* hexagonal Ca1 Sb1 [P-62m]: r²SCAN+rVV10 wavelength (dip in reflectance) 580 nm, reflectance (dip in reflectance) 36 %
* trigonal Am1 O8 Tc2 [P-3m1]: r²SCAN+rVV10 wavelength (dip in reflectance) 420 nm, reflectance (dip in reflectance) 12 %
* hexagonal Al1 Sc3 [P6_3/mmc]: DFT (r2SCAN) wavelength (dip in reflectance) 470 nm, reflectance (dip in reflectance) 43 %
* tetragonal Al4 Ta2 Y1 [I4/mmm]: DFT (r2SCAN) wavelength (dip in reflectance) 670 nm, reflectance (dip in reflectance) 49 %
* rhombohedral P3 Se1 Te4 Y8 [R-3m]: r²SCAN+rVV10 wavelength (dip in reflectance) 570 nm, reflectance (dip in reflectance) 25 %
* MgZrRuPt [F-43m]: DFT (r2SCAN) wavelength (dip in reflectance) 490 nm, reflectance (dip in reflectance) 44 %
* tetragonal Mg1 Rh3 Ti2 [P4/mmm]: DFT (r2SCAN) wavelength (dip in reflectance) 520 nm, reflectance (dip in reflectance) 45 %
* CaRuSb [P4/nmm]: DFT (r2SCAN) wavelength (dip in reflectance) 620 nm, reflectance (dip in reflectance) 37 %
* tetragonal Ca1 Ga3 Pt4 Sr2 [P-4m2]: DFT (r2SCAN) wavelength (dip in reflectance) 440 nm, reflectance (dip in reflectance) 36 %
* trigonal Li3 Sb2 Sm1 [P-3m1]: DFT (r2SCAN) wavelength (dip in reflectance) 500 nm, reflectance (dip in reflectance) 36 %
* cubic Fe1 Nb1 Ru2 [Fm-3m]: DFT (r2SCAN) wavelength (dip in reflectance) 600 nm, reflectance (dip in reflectance) 51 %
* tetragonal Au1 Pd1 Ta3 [I4mm]: DFT (r2SCAN) wavelength (dip in reflectance) 500 nm, reflectance (dip in reflectance) 50 %